Calculated properties

EuHAsO4 (#13) | DFT (r2SCAN) | As 4s orbital occupancy per atom: 0.6 | occupied As 4s band centre relative to E_F: -12.80 eV | As 4p orbital occupancy per atom: 1.2 | occupied As 4p band centre relative to E_F: -8.94 eV | O 2p orbital occupancy per atom: 4.7 | occupied O 2p band centre relative to E_F: -6.68 eV
(021)-oriented Hf3ZrO surface (#8) | DFT (r2SCAN) | E_surf: 2.00 J m-2
wittichenite BiCu3S3 | HSE06, corrected for spin-orbit coupling | formation enthalpy: -0.30 eV/atom; vs experimental value: formation enthalpy = -209.9 kJ/mol, or -0.3108 eV/atom (298 K, EMF)
amorphous Fe39Co33B28 | DFT (r2SCAN) (remark: a learned potential made the glass) | harmonic heat capacity at 100 K: 0.223 J/g·K | harmonic heat capacity at 150 K: 0.328 J/g·K | harmonic heat capacity at 200 K: 0.396 J/g·K | harmonic heat capacity at 250 K: 0.442 J/g·K | harmonic heat capacity at 300 K: 0.472 J/g·K | harmonic heat capacity at 400 K: 0.508 J/g·K
L12 NbRh3(100) on cubic barium telluride (100) | r²SCAN+rVV10 with HSE06 band edges (remark: this method failed a lab check: a barrier's change between two metals on one substrate) | n-type Schottky barrier: 0.512 eV | p-type Schottky barrier: 1.53 eV
BaRu2Sb2 (#139) | HISS | lowest zone-center optical phonon frequency (negative if imaginary): 91.68 cm⁻¹
TiTaPd (P4/nmm) | DFT (r2SCAN) | average Bader volume per Ti atom: 12.5 Å³ | average Bader volume per Ta atom: 16.7 Å³ | average Bader volume per Pd atom: 19.2 Å³
CaMg6VO8 (#123), T/K = 300 | r²SCAN+U | lattice thermal conductivity: 19 W m-1 K-1 | k_L (no isotope scattering): 19 W m-1 K-1 | κ_ph with boundary scattering for 100 nm grains: 10 W m-1 K-1 | lattice thermal diffusivity: 6.0 mm²/s | constant-volume heat capacity: 3.17 MJ/(m³ K) | heat-capacity-weighted anharmonic phonon linewidth as a percentage of frequency: 1.5
SnNb3O6 (P63/mcm) | DFT (r2SCAN) | magnetization M: 0.00 μ_B/atom
Zr0.57P0.18Pt0.13Ni0.12 amorphous alloy | DFT (r2SCAN) (remark: a learned potential made the glass) | density ρ: 7.994 g/cm3 | average CN: 11.62 | mean bond length: 2.974 Å | ΔE_form: -0.839 eV/atom
CrRh4 (#166) | DFT (r2SCAN) | largest site-resolved magnetic moment: 2.65 μ_B | magnetization: 0.00 T | modulus of the electron spin polarization P(E_F): 0.00 % | energetic preference for ferromagnetism over the lowest-lying alternative ordering: -352 meV per magnetic atom
AgSCl (Cm) | r²SCAN+rVV10 | m_e* (24° from c*): 0.39 m0 | m_e* along [10−1]: 0.48 m0 | b-axis electron effective mass: 16 m0
ZrTi2NbN4 (#99), substitutional Hf impurity at the Ti site (Hf_Ti) (site 1 of 2), site fraction 1/8 | optB88-vdW | DOS within ~0.4 eV of E_F: 0.438 states/eV per atom
ZnVAsO6 (#163) | r²SCAN+SOC | Seebeck coefficient along a at zero doping and T = 900 K: -620 μV/K | S_c (undoped, 900 K): 960 μV/K
(001)-oriented Al2GeS surface (#122), terminated by a half layer of Al, with GeS beneath, from the bulk band edges | DFT (r2SCAN) | surface ionization energy: 5.85 eV
orthorhombic zinc chloride (010) covered by monoclinic alumina(100) | r²SCAN+rVV10 | ideal work of separation: 0.36 J m-2 | minimum interfacial distance: 2.09 Å | dipole potential step across the interface: -1.39 eV
GdFeO3 (#62) | PBE+U | elastic constant C33: 269 GPa | elastic constant C44: 77.2 GPa | elastic constant C66: 100 GPa
Cu4MgRh3O8 (#166) | DFT (r2SCAN) | cell volume per atom: 11.5 A^3/atom
VCu (#221) | DFT (r2SCAN) | cell volume per atom: 12.6 A^3/atom
LiIn2AsO6 (R3) | hybrid DFT (HSE06) | calculated band gap E_g: 3.74 eV
Ca2Au3Al4Ge (P-4m2) | DFT (r2SCAN) | reflectivity (450 nm): 53 % | reflectivity (550 nm): 55 % | reflectivity (633 nm): 62 % | reflectivity (650 nm): 63 %
RbIn9As8Te2 (I-4m2) | the study of doping limits (r²SCAN+rVV10, against HSE06's band edges) | n-type doping limit below the conduction band minimum: -1.02 eV
GdZrAu2Ga2 (#187), 155Gd Mössbauer spectrum | DFT (r2SCAN) | isomer shift δ at the Gd site referred to a source embedded in SmPd3: 0.50 mm/s | Gd quadrupole coupling constant: -4.81 mm/s | gadolinium electric field gradient (V_zz): -10.9 ×10²¹ V/m² | gadolinium electric field gradient (EFG) asymmetry parameter: 0.00
LiAu5 (#65) | DFT (r2SCAN) | imaginary part of the interband dielectric function at 3 eV: 7.8 | imaginary part of the interband dielectric function at 5 eV: 4.8